First-principles data

| formula | symmetry | case | functional | remark | lattice thermal conductivity in its best direction at 300 K by the Boltzmann equation in r2SCAN+U [W/(m K)] | mean lattice thermal conductivity with one isotope of each element at 300 K by the Boltzmann equation in r2SCAN+U [W/(m K)] | lattice thermal conductivity along a at 300 K by the Boltzmann equation in r2SCAN+U [W/(m K)] | lattice thermal conductivity along b at 300 K by the Boltzmann equation in r2SCAN+U [W/(m K)] | lattice thermal conductivity along c at 300 K by the Boltzmann equation in r2SCAN+U [W/(m K)] |
|---|---|---|---|---|---|---|---|---|---|
| orthorhombic magnesium iron aluminum oxide (Mg2FeAl3O8) | No. 44 | temperature: 300 | r2SCAN+U | without scattering by spins | 29.69 | 28.60 | 27.18 | 28.03 | 29.69 |
| orthorhombic lanthanum molybdenum oxide (LaMoO3) | No. 62 | temperature: 300 | r2SCAN+U | without scattering by spins | 5.37 | 5.24 | 5.26 | 4.95 | 5.37 |
| Cu3SiO5 | C2/m | temperature: 300 | r2SCAN+U | without scattering by spins | 7.11 | 4.37 | 4.35 | 3.37 | 6.86 |